Calculations on NiRh<sub>2</sub>Sn<sub>4</sub> (R-3m) with DFT-r2SCAN yield an elastic constant (C11) of 167 GPa, an elastic constant (C12) of 108 GPa, an elastic constant (C13) of 93.0 GPa, an elastic constant (C33) of 179 GPa, an elastic constant (C44) of 72.5 GPa and an elastic constant (C14) of 7.3 GPa. With DFT-r2SCAN, we obtain for BaZrSi3O9 (P-6c2) an elastic constant (C11) of 172 GPa, an elastic constant (C12) of 69.2 GPa, an elastic constant (C13) of 80.2 GPa, an elastic constant (C33) of 188 GPa and an elastic constant (C44) of 51.9 GPa. With r2SCAN+rVV10, we obtain for C<sub>8</sub>H<sub>8</sub>Cl<sub>2</sub>N<sub>4</sub>Zn (Ccce) an elastic constant (C11) of 45.7 GPa, an elastic constant (C12) of 9.9 GPa, an elastic constant (C13) of 30.9 GPa, an elastic constant (C22) of 20.6 GPa, an elastic constant (C23) of 11.1 GPa and an elastic constant (C33) of 47.4 GPa. With r2SCAN+rVV10, we obtain for Bi<sub>2</sub>Ca<sub>4</sub>O (P2<sub>1</sub>/m) an elastic constant (C11) of 61.6 GPa, an elastic constant (C12) of 14.7 GPa, an elastic constant (C13) of 22.6 GPa, an elastic constant (C22) of 61.2 GPa, an elastic constant (C23) of 17.2 GPa and an elastic constant (C33) of 86.1 GPa. Calculations on La<sub>2</sub>OTe<sub>2</sub> (Ibam) with r2SCAN+rVV10 yield an elastic constant (C44) of 19.2 GPa, an elastic constant (C55) of 32.8 GPa and an elastic constant (C66) of 23.2 GPa. Calculations on BaCuAl2 (R3m) with DFT-r2SCAN yield an elastic constant (C11) of 113 GPa, an elastic constant (C12) of 31.6 GPa, an elastic constant (C13) of 22.5 GPa, an elastic constant (C33) of 75.9 GPa, an elastic constant (C44) of 18.3 GPa and an elastic constant (C14) of 1.8 GPa. Calculations on Co<sub>3</sub>CuO<sub>16</sub>P<sub>4</sub> (Pm) with r2SCAN+U yield an elastic constant (C46) of 15.3 GPa. With DFT-r2SCAN, we obtain for YCoNiSi2 (I-4m2) an elastic constant (C11) of 265 GPa, an elastic constant (C12) of 63.5 GPa, an elastic constant (C13) of 96.2 GPa, an elastic constant (C33) of 252 GPa, an elastic constant (C44) of 105 GPa and an elastic constant (C66) of 92.4 GPa. With DFT-r2SCAN, we obtain for Sr2LaTaO6 (C2/m) an elastic constant (C11) of 229 GPa, an elastic constant (C12) of 63.2 GPa, an elastic constant (C13) of 104 GPa, an elastic constant (C22) of 207 GPa, an elastic constant (C23) of 114 GPa and an elastic constant (C33) of 224 GPa. With r2SCAN+U, we obtain for CaF<sub>5</sub>Ti (C2/c) an elastic constant (C44) of 30.2 GPa, an elastic constant (C55) of 56.4 GPa, an elastic constant (C66) of 14.8 GPa, an elastic constant (C15) of 54.5 GPa, an elastic constant (C25) of -20.9 GPa and an elastic constant (C35) of -23.0 GPa. Calculations on Zr2IrPt (Amm2) with DFT-r2SCAN yield an elastic constant (C44) of 23.1 GPa, an elastic constant (C55) of 67.8 GPa and an elastic constant (C66) of 91.9 GPa. With DFT-r2SCAN, we obtain for Cu12Ga3Al (P4/mmm) an elastic constant (C11) of 176 GPa, an elastic constant (C12) of 134 GPa, an elastic constant (C13) of 140 GPa, an elastic constant (C33) of 172 GPa, an elastic constant (C44) of 87.6 GPa and an elastic constant (C66) of 85.0 GPa. With DFT-r2SCAN, we obtain for CrPTa (Pnma) an elastic constant (C44) of 168 GPa, an elastic constant (C55) of 130 GPa and an elastic constant (C66) of 172 GPa. With DFT-r2SCAN, we obtain for GaHfMg<sub>2</sub>Rh<sub>4</sub> (P4/mmm) an elastic constant (C11) of 283 GPa, an elastic constant (C12) of 108 GPa, an elastic constant (C13) of 119 GPa, an elastic constant (C33) of 282 GPa, an elastic constant (C44) of 84.9 GPa and an elastic constant (C66) of 91.3 GPa. With DFT-r2SCAN, we obtain for Sc<sub>2</sub>S<sub>3</sub> (scandium sesquisulfide) (R-3) an elastic constant (C11) of 127 GPa, an elastic constant (C12) of 40.0 GPa, an elastic constant (C13) of 39.2 GPa, an elastic constant (C33) of 111 GPa, an elastic constant (C44) of 36.6 GPa and an elastic constant (C14) of -0.8 GPa. With DFT-r2SCAN, we obtain for CoSrZn<sub>3</sub> (Pm-3m) an elastic constant (C11) of 164 GPa, an elastic constant (C12) of 15.2 GPa and an elastic constant (C44) of 13.0 GPa.